| crystal | symmetry | method | remark | result |
|---|---|---|---|---|
| Cs1 Cu1 Se3 Th1 | Cmcm | r2SCAN+rVV10 shifted to the HSE06 gap | - | calculated absorption threshold measured from the band-gap energy 0.46 eV; energy at which direct absorption first reaches 10 per micrometre 3.51 eV; α at 589 nm (direct transitions only) 0.00 per μm; photovoltaic efficiency limit of a 0.5 μm film from direct optical transitions 4.3 % |
| Ti2Pt2GaBi | I-42d | r2SCAN shifted to the HSE06 gap | - | calculated absorption threshold measured from the band-gap energy 0.35 eV; energy at which direct absorption first reaches 10 per micrometre 1.75 eV; α at 589 nm (direct transitions only) 37 per μm; photovoltaic efficiency limit of a 0.5 μm film from direct optical transitions 23.6 % |
| Br2 Cl3 Pu1 | Cm | r2SCAN+rVV10 shifted to the HSE06 gap | - | calculated absorption threshold measured from the band-gap energy 0.03 eV; energy at which direct absorption first reaches 10 per micrometre 1.60 eV; α at 589 nm (direct transitions only) 17 per μm; photovoltaic efficiency limit of a 0.5 μm film from direct optical transitions 31.9 % |
| Ag1 In1 Sn1 Te4 | I$\bar{4}$ | r2SCAN+rVV10 shifted to the HSE06 gap | - | calculated absorption threshold measured from the band-gap energy 0.05 eV; energy at which direct absorption first reaches 10 per micrometre 1.93 eV; α at 589 nm (direct transitions only) 29 per μm; photovoltaic efficiency limit of a 0.5 μm film from direct optical transitions 31.1 % |
| UNp4S10 | I4/m | r2SCAN shifted to the HSE06 gap | - | calculated absorption threshold measured from the band-gap energy 0.03 eV; energy at which direct absorption first reaches 10 per micrometre 2.03 eV; α at 589 nm (direct transitions only) 20 per μm; photovoltaic efficiency limit of a 0.5 μm film from direct optical transitions 22.6 % |
| Au1 Sc1 Sr1 Te3 | Pnma | r2SCAN+rVV10 shifted to the HSE06 gap | - | calculated absorption threshold measured from the band-gap energy 0.17 eV; energy at which direct absorption first reaches 10 per micrometre 2.10 eV; α at 589 nm (direct transitions only) 10 per μm; photovoltaic efficiency limit of a 0.5 μm film from direct optical transitions 24.0 % |
| Cr1 Ga1 Mo1 O6 | P4$_{2}$nm | r2SCAN+U shifted to the HSE06 gap | - | calculated absorption threshold measured from the band-gap energy 0.04 eV; energy at which direct absorption first reaches 10 per micrometre 2.90 eV; α at 589 nm (direct transitions only) 0.00 per μm; photovoltaic efficiency limit of a 0.5 μm film from direct optical transitions 15.9 % |
| Ba2 S5 W1 | I4mm | r2SCAN+rVV10 shifted to the HSE06 gap | - | calculated absorption threshold measured from the band-gap energy 0.44 eV; energy at which direct absorption first reaches 10 per micrometre 1.95 eV; α at 589 nm (direct transitions only) 14 per μm; photovoltaic efficiency limit of a 0.5 μm film from direct optical transitions 20.5 % |
| Ag1 Cl6 Pu1 Tl1 | P$\bar{3}$1c | r2SCAN+rVV10 shifted to the HSE06 gap | - | calculated absorption threshold measured from the band-gap energy 0.03 eV; energy at which direct absorption first reaches 10 per micrometre 2.07 eV; α at 589 nm (direct transitions only) 10 per μm; photovoltaic efficiency limit of a 0.5 μm film from direct optical transitions 29.9 % |
| Ba2 Bi2 Sr1 | P$\bar{3}$m1 | r2SCAN shifted to the HSE06 gap with spin–orbit coupling | - | calculated absorption threshold measured from the band-gap energy 0.33 eV; energy at which direct absorption first reaches 10 per micrometre 1.28 eV; α at 589 nm (direct transitions only) 31 per μm; photovoltaic efficiency limit of a 0.5 μm film from direct optical transitions 8.2 % |
| Sm3CBr5 | P-1 | r2SCAN+rVV10 shifted to the HSE06 gap | 4f levels left out | calculated absorption threshold measured from the band-gap energy 0.22 eV; energy at which direct absorption first reaches 10 per micrometre 1.85 eV; α at 589 nm (direct transitions only) 20 per μm; photovoltaic efficiency limit of a 0.5 μm film from direct optical transitions 23.6 % |
| Ag1 C1 O5 Rb5 | Pmm2 | r2SCAN+rVV10 shifted to the HSE06 gap | - | calculated absorption threshold measured from the band-gap energy 0.67 eV; energy at which direct absorption first reaches 10 per micrometre 4.26 eV; α at 589 nm (direct transitions only) 0.00 per μm; photovoltaic efficiency limit of a 0.5 μm film from direct optical transitions 3.4 % |
| Pu1 Rb1 Te2 | R$\bar{3}$m | r2SCAN+rVV10 shifted to the HSE06 gap | - | calculated absorption threshold measured from the band-gap energy 0.76 eV; energy at which direct absorption first reaches 10 per micrometre 2.36 eV; α at 589 nm (direct transitions only) 0.45 per μm; photovoltaic efficiency limit of a 0.5 μm film from direct optical transitions 11.9 % |
| Cs2 Pb1 Se4 Sn2 | C2/m | r2SCAN+rVV10 shifted to the HSE06 gap | - | calculated absorption threshold measured from the band-gap energy 0.14 eV; energy at which direct absorption first reaches 10 per micrometre 1.99 eV; photovoltaic efficiency limit of a 0.5 μm film from direct optical transitions 28.9 % |
| Ce2 K3 N6 Np1 | C2/m | r2SCAN shifted to the HSE06 gap | - | calculated absorption threshold measured from the band-gap energy 0.37 eV; energy at which direct absorption first reaches 10 per micrometre 3.03 eV; α at 589 nm (direct transitions only) 0.00 per μm; photovoltaic efficiency limit of a 0.5 μm film from direct optical transitions 6.8 % |
| BaP3 | C2/m | r2SCAN shifted to the HSE06 gap | - | calculated absorption threshold measured from the band-gap energy 0.50 eV; energy at which direct absorption first reaches 10 per micrometre 2.13 eV; α at 589 nm (direct transitions only) 9.6 per μm; photovoltaic efficiency limit of a 0.5 μm film from direct optical transitions 10.5 % |
| O12 S3 V1 | P$\bar{1}$ | r2SCAN+rVV10 shifted to the HSE06 gap | - | calculated absorption threshold measured from the band-gap energy 0.01 eV; energy at which direct absorption first reaches 10 per micrometre 0.86 eV; α at 589 nm (direct transitions only) 0.33 per μm; photovoltaic efficiency limit of a 0.5 μm film from direct optical transitions 22.7 % |
| C$_{10}$H$_{6}$Ag$_{2}$N$_{10}$O$_{6}$ | C2/c | r2SCAN+rVV10 shifted to the HSE06 gap | - | calculated absorption threshold measured from the band-gap energy 0.09 eV; energy at which direct absorption first reaches 10 per micrometre 3.15 eV; α at 589 nm (direct transitions only) 2.3 per μm; photovoltaic efficiency limit of a 0.5 μm film from direct optical transitions 21.0 % |
| F1 S1 Sm1 | P4/nmm | r2SCAN shifted to the HSE06 gap | 4f levels left out | calculated absorption threshold measured from the band-gap energy 0.46 eV; energy at which direct absorption first reaches 10 per micrometre 4.59 eV; α at 589 nm (direct transitions only) 0.00 per μm; photovoltaic efficiency limit of a 0.5 μm film from direct optical transitions 10.1 % |
| Br2 I2 Pb1 Tl2 | I4/mmm | r2SCAN+rVV10 shifted to the HSE06 gap | - | calculated absorption threshold measured from the band-gap energy 0.01 eV; energy at which direct absorption first reaches 10 per micrometre 3.40 eV; α at 589 nm (direct transitions only) 0.00 per μm; photovoltaic efficiency limit of a 0.5 μm film from direct optical transitions 11.5 % |
| Ge1 Mo1 O6 Sn1 | P4$_{2}$nm | r2SCAN shifted to the HSE06 gap | - | calculated absorption threshold measured from the band-gap energy 0.11 eV; energy at which direct absorption first reaches 10 per micrometre 2.07 eV; α at 589 nm (direct transitions only) 16 per μm; photovoltaic efficiency limit of a 0.5 μm film from direct optical transitions 16.2 % |
| Br4 Ge1 K1 Rb1 | I4mm | r2SCAN+rVV10 shifted to the HSE06 gap | - | calculated absorption threshold measured from the band-gap energy 0.00 eV; α at 589 nm (direct transitions only) 11 per μm; photovoltaic efficiency limit of a 0.5 μm film from direct optical transitions 31.4 % |
| S5 Sn1 Sr2 | P2$_{1}$2$_{1}$2 | r2SCAN shifted to the HSE06 gap | - | calculated absorption threshold measured from the band-gap energy 0.43 eV; energy at which direct absorption first reaches 10 per micrometre 2.98 eV; α at 589 nm (direct transitions only) 0.051 per μm; photovoltaic efficiency limit of a 0.5 μm film from direct optical transitions 12.7 % |
| Ir1 K2 La2 O7 | R$\bar{3}$c | r2SCAN shifted to the HSE06 gap | - | calculated absorption threshold measured from the band-gap energy 0.09 eV; energy at which direct absorption first reaches 10 per micrometre 2.41 eV; α at 589 nm (direct transitions only) 0.00 per μm; photovoltaic efficiency limit of a 0.5 μm film from direct optical transitions 16.2 % |
| Sr2BiCmO6 | P21/c | r2SCAN shifted to the HSE06 gap | - | calculated absorption threshold measured from the band-gap energy 0.37 eV; energy at which direct absorption first reaches 10 per micrometre 2.97 eV; α at 589 nm (direct transitions only) 0.00 per μm; photovoltaic efficiency limit of a 0.5 μm film from direct optical transitions 6.1 % |
| Br1 I1 Na1 | C2/m | r2SCAN+rVV10 shifted to the HSE06 gap | - | calculated absorption threshold measured from the band-gap energy 0.96 eV; energy at which direct absorption first reaches 10 per micrometre 3.48 eV; α at 589 nm (direct transitions only) 0.00 per μm; photovoltaic efficiency limit of a 0.5 μm film from direct optical transitions 2.9 % |
| Al2 P4 Sr3 | Pnnm | r2SCAN+rVV10 shifted to the HSE06 gap | - | calculated absorption threshold measured from the band-gap energy 0.40 eV; energy at which direct absorption first reaches 10 per micrometre 3.08 eV; α at 589 nm (direct transitions only) 1.1 per μm; photovoltaic efficiency limit of a 0.5 μm film from direct optical transitions 16.7 % |
| Ag9Ge2O8(NO3) | P1 | r2SCAN shifted to the HSE06 gap | - | calculated absorption threshold measured from the band-gap energy 0.38 eV; energy at which direct absorption first reaches 10 per micrometre 2.87 eV; α at 589 nm (direct transitions only) 4.4 per μm; photovoltaic efficiency limit of a 0.5 μm film from direct optical transitions 22.9 % |
| Hg1 Ni1 O2 | R$\bar{3}$m | r2SCAN+U shifted to the HSE06 gap | - | calculated absorption threshold measured from the band-gap energy 0.59 eV; energy at which direct absorption first reaches 10 per micrometre 3.25 eV; α at 589 nm (direct transitions only) 0.00 per μm; photovoltaic efficiency limit of a 0.5 μm film from direct optical transitions 6.8 % |
| Au1 I7 Pb2 | P$\bar{1}$ | r2SCAN+rVV10 shifted to the HSE06 gap | - | calculated absorption threshold measured from the band-gap energy 0.11 eV; energy at which direct absorption first reaches 10 per micrometre 1.58 eV; α at 589 nm (direct transitions only) 16 per μm; photovoltaic efficiency limit of a 0.5 μm film from direct optical transitions 28.9 % |
| Cs2 Cu1 F12 Fe3 | P$\bar{1}$ | r2SCAN+U shifted to the HSE06 gap | - | calculated absorption threshold measured from the band-gap energy 0.00 eV; energy at which direct absorption first reaches 10 per micrometre 3.79 eV; α at 589 nm (direct transitions only) 0.17 per μm; photovoltaic efficiency limit of a 0.5 μm film from direct optical transitions 10.6 % |
| Ag2 Na2 Se4 Th1 | C2/m | r2SCAN+rVV10 shifted to the HSE06 gap | - | calculated absorption threshold measured from the band-gap energy 0.35 eV; energy at which direct absorption first reaches 10 per micrometre 3.04 eV; α at 589 nm (direct transitions only) 0.51 per μm; photovoltaic efficiency limit of a 0.5 μm film from direct optical transitions 17.5 % |